| Crystal | Symmetry | Case | Functional | Result |
|---|---|---|---|---|
| rhombohedral Mg2SeTe | R-3m | ε_[1-100] = +0.5%, uniaxial | PBEsol | lowest Γ-point phonon frequency excluding acoustic modes (imaginary reported as negative) 76.81 1/cm; lattice thermal conductivity at 300 K, averaged over x, y and z 2.664 W/m·K; lattice thermal conductivity perpendicular to the c axis at 300 K 2.482 W/m·K; c-axis phonon thermal conductivity κph at T = 300 K 3.029 W/m·K; orientation-averaged phonon thermal conductivity at 300 K for isotopically pure material 2.699 W/m·K |
| monoclinic Sr2N2Cl | C2/c | - | PET-OMAD-S (machine-learned potential) | lowest Γ-point phonon frequency excluding acoustic modes (imaginary reported as negative) 86.91 1/cm |
| RhPdCuAl | F-43m | at 12 GPa | PBEsol | lowest Γ-point phonon frequency excluding acoustic modes (imaginary reported as negative) 200.5 1/cm |
| Sn3Ge2C | I-4m2 | +1% uniaxial strain along [001] | PBEsol | lowest Γ-point phonon frequency excluding acoustic modes (imaginary reported as negative) 44.16 1/cm |
| orthorhombic Mn-Fe-Co compound MnFe3Co3 | Fmm2 | - | MACE-MPA-0 (machine-learned potential) | lowest Γ-point phonon frequency excluding acoustic modes (imaginary reported as negative) 37.91 1/cm |
| Ag2HgSnS4 | I-42m | +1% uniaxial strain along [001] | PBEsol | lowest Γ-point phonon frequency excluding acoustic modes (imaginary reported as negative) 27.70 1/cm |
| cubic sodium lithium telluride NaLiTe | F-43m | - | PET-MAD-S 1.6 (machine-learned potential) | lowest Γ-point phonon frequency excluding acoustic modes (imaginary reported as negative) 173.8 1/cm |
| triclinic rubidium indium bromide RbInBr6 | P1 | - | PBEsol | lowest Γ-point phonon frequency excluding acoustic modes (imaginary reported as negative) 19.65 1/cm; mean electronic dielectric constant ε∞ 3.290; directionally averaged long-wavelength refractive index 1.814 |